Computed values

According to PBE+D3(BJ), WPBr (P$\bar{6}$m2) has a volume of the conventional unit cell (Z = 2) of 106.5 Å³. According to HSEsol, Mg12Cd4Te15Se (R3m) has a volume of the conventional unit cell (hexagonal axes, 96 atoms) of 3158 Å³. According to r2SCAN, Pd$_8$Si (I4/mmm) has a volume of the conventional unit cell (Z = 2) of 261.5 Å³. According to PET-MAD-S 1.6 (machine-learned potential), Zr$_2$AlC MAX phase has a volume of the conventional unit cell of 139.0 Å³ and a number of formula units Z of 2. At the vdW-DF-C09 level, ScMg$_2$TaO$_6$ (Fm$\bar{3}$m) shows a volume of the conventional unit cell of 499.0 Å³ and a number of atoms in the cell of 40. According to r2SCAN+rVV10, CaAu8Bi3 (R3m) has a volume of the conventional unit cell (hexagonal axes, Z = 3) of 759.6 Å³ and a volume per atom of 21.10 Å³. At the r2SCAN level, aluminium selenide (Cc) shows a volume of the conventional unit cell of 507.4 Å³ and a number of formula units Z of 4. At the r2SCAN level, Ca$_3$V$_4$O$_{13}$ (C2/c) shows a volume of the conventional unit cell (Z = 4) of 1198 Å³. At the PBEsol level, magnesium plumbide (P$\bar{3}$m1) shows a volume of the conventional unit cell (3 atoms) of 74.69 Å³. According to PBE, gold has a volume of the conventional unit cell (4 atoms) of 71.67 Å³. At the r2SCAN level, YGaAl$_2$N$_4$ (Pm) shows a volume of the conventional unit cell of 99.40 Å³ and a number of formula units Z of 1. According to rev-vdW-DF2, Sc$_3$Rh$_2$Ag (P4/mmm) has a volume of the conventional unit cell of 105.5 Å³, a number of formula units Z of 1 and a volume per atom of 17.59 Å³. At the PBE0 level, Sr$_4$CaO$_5$ (I4/m) shows a volume of the conventional unit cell of 329.2 Å³ and a number of formula units Z of 2. According to GFN1-xTB (tight binding), In3GaN4 (Cm) has a volume of the conventional unit cell (16 atoms) of 258.0 Å³ and a volume per atom of 16.13 Å³. At the PET-OMat-S (machine-learned potential) level, MnCoZn$_2$ (P4/mmm) shows a volume of the conventional unit cell (Z = 1) of 51.85 Å³. According to rVV10, HfW$_3$Se$_7$Te (P3m1) has a volume of the conventional unit cell of 275.5 Å³, a number of atoms in the cell of 12 and a volume per atom of 22.96 Å³. According to HSE06, HgGa$_4$P$_4$S (R3m) has a volume of the conventional unit cell (hexagonal axes) of 638.4 Å³ and a number of formula units Z of 3. According to PBEsol, Ag3In4 (I4/mmm) has a volume of the conventional unit cell (Z = 2) of 290.2 Å³ and a volume per atom of 20.73 Å³. According to r2SCAN, LiMgMn$_2$S$_4$ (I$\bar{4}$) has a volume of the conventional unit cell of 340.6 Å³ and a number of formula units Z of 2. At the r2SCAN+U level, Co3AlO6 (C2/m) shows a volume of the conventional unit cell (Z = 8) of 776.8 Å³. At the OFR2 level, PdAuSn (I4mm) shows a volume of the conventional unit cell of 107.6 Å³ and a number of formula units Z of 2. According to PBE, Al$_3$AsSb$_2$ (P3m1) has a volume of the conventional unit cell (Z = 1) of 167.8 Å³. According to PBEsol, FeNb2O3 (P4/mmm) has a volume of the conventional unit cell of 138.1 Å³ and a number of atoms in the cell of 12. At the PBEsol level, ZrMnNi$_2$ (Amm2) shows a volume of the conventional unit cell of 113.0 Å³, a number of atoms in the cell of 8 and a volume per atom of 14.13 Å³. At the PBEsol level, BaPdRhGe$_2$ (I$\bar{4}$m2) shows a volume of the conventional unit cell of 209.9 Å³ and a number of atoms in the cell of 10. According to SevenNet-l3i5+D3(BJ) (machine-learned potential), CdGa$_2$SiO$_6$ (P$\bar{3}$m1) has a volume of the conventional unit cell (10 atoms) of 116.6 Å³. At the PET-OMAD-S (machine-learned potential) level, NbTaV2Si4 (Pmmm) shows a volume of the conventional unit cell of 112.9 Å³ and a number of formula units Z of 1. At the CHGNet 0.3.0 (machine-learned potential) level, R8 silicon (R$\bar{3}$) shows a volume of the conventional unit cell (hexagonal axes) of 444.9 Å³ and a number of atoms in the cell of 24. At the r2SCAN level, Hf$_2$MoB$_6$ (R$\bar{3}$m) shows a volume of the conventional unit cell (hexagonal axes) of 255.7 Å³ and a number of formula units Z of 3. At the PBEsol level, Ga$_3$B$_2$NP$_4$ (R3m) shows a volume of the conventional unit cell (hexagonal axes) of 442.1 Å³ and a number of formula units Z of 3. At the r2SCAN level, Sr$_4$Ru$_2$O$_9$ (P321) shows a volume of the conventional unit cell of 654.3 Å³, a number of atoms in the cell of 45 and a volume per atom of 14.54 Å³. At the RPBE level, cubic perovskite lead metastannate shows a volume of the conventional unit cell of 72.88 Å³ and a number of atoms in the cell of 5.